DFT results

At the r²SCAN+rVV10 level, Pr2PbSe4 (I-42d) (remark: 4f moments left out) shows a total spin moment of 0.00 μB/formula unit. At the r²SCAN+rVV10 level, HgCl2 (P4_2/mnm) shows a net magnetic moment of 0.00 μB/formula unit. According to vdW-DF-cx, TcPb2LiO5 (I4mm) has a M_tot of 0.00 μB per formula unit. At the r2SCAN meta-GGA level, VLaS3 (Pnma) shows a total spin moment of 2.0 μB per formula unit. According to GGA-PBEsol, RhFeNd2O6 (P4/mmm) (remark: another spin order may be lower) has a magnetic moment per formula unit of 9.78 μB. According to r2SCAN meta-GGA, VZrSi (P4/nmm) (remark: the magnetic order is undecided) has a total magnetic moment of 0.00 μB per formula unit. According to r2SCAN meta-GGA, Mn5Li6O10 (P1) (remark: another spin order may be lower) has a net magnetic moment per f.u. of 4.98 μ_B. At the r²SCANh level, Cu16TlB15S32 (P-4) shows a total spin moment per formula unit of 0.00 μB. According to r2SCAN meta-GGA, HfPbBa3O6 (R-3c) has a magnetic moment of 0.00 μB/formula unit. At the r2SCAN meta-GGA level, EuSe2O5 (P-1) shows a total spin moment of 0.00 μB/formula unit. At the r2SCAN meta-GGA level, CaFeN3 (Cmcm) shows a net moment per formula unit of 0.00 μB. According to r²SCANh, monoclinic Pb3P2O8 has a total spin moment per formula unit of 0.00 μB.